formula, space group, method, remark, calculated bandgap [eV], experimental value
rhombohedral dysprosium scandium sulfide DyScS3, "R32, rhombohedral", r²SCAN+rVV10, 4f levels left out, 2.30, -
monoclinic Pb2VO2(SeO3)2Cl, "P2_1, monoclinic", G0W0 with spin-orbit coupling, -, 3.27, Pb2VO2(SeO3)2Cl (monoclinic): band gap = 2.41 eV